Computed values

- CaAgAu2Al2 (P-3m1): r²SCAN energy above hull 30 meV/atom, cohesive energy 3.71 eV/atom, states at Fermi level 0.34 per eV per atom, unenhanced Sommerfeld coefficient 4.80 mJ/(mol K²), density 8.36 g/cm³, formation energy with spin-orbit coupling -0.565 eV/atom
- infinite-layer SrCuO2 (P4/mmm), -1.5% uniaxial strain along [001]: PBEsol+DMFT electronic heat capacity coefficient γ 2.824 mJ/(mol K²)
- Mo3Rh5 (Cmmm): r²SCAN energy above hull 71 meV/atom, cohesive energy 5.68 eV/atom, states at Fermi level 0.77 per eV per atom, unenhanced Sommerfeld coefficient 14.48 mJ/(mol K²), density 11.66 g/cm³
- Cu7In3 in which iron replaces 6 of 28 copper atoms: r²SCAN volume change on forming from the elements -8.56 %, heat of formation 0.0136 eV/atom, energy above competing phases 0.044 eV/atom
- Y2Os2Ge2B (C2/m): r²SCAN energy above hull 0.0 meV/atom, cohesive energy 6.21 eV/atom, states at Fermi level 0.35 per eV per atom, unenhanced Sommerfeld coefficient 5.74 mJ/(mol K²), density 9.42 g/cm³, formation energy with spin-orbit coupling -0.715 eV/atom
- SrPd2In (Pmmn): r²SCAN energy above hull 10 meV/atom, cohesive energy 3.80 eV/atom, states at Fermi level 0.30 per eV per atom, unenhanced Sommerfeld coefficient 2.80 mJ/(mol K²), density 7.24 g/cm³
- Zr5Ir3 (P63/mcm): r²SCAN vibrational entropy (50 K) 40.0 J/(mol K), vibrational entropy (100 K) 120.0 J/(mol K), vibrational entropy (200 K) 237.6 J/(mol K), vibrational entropy (298 K) 312.8 J/(mol K), vibrational entropy (600 K) 449.6 J/(mol K), vibrational entropy (1000 K) 550.4 J/(mol K)
- YBr3 (yttrium(III) bromide) (R-3): r2SCAN+rVV10 isochoric heat capacity (50 K) 49.6 J/(mol K), isochoric heat capacity (100 K) 77.6 J/(mol K), isochoric heat capacity (200 K) 92.8 J/(mol K), isochoric heat capacity (298 K) 96.4 J/(mol K), isochoric heat capacity (600 K) 98.8 J/(mol K), isochoric heat capacity (1000 K) 99.6 J/(mol K)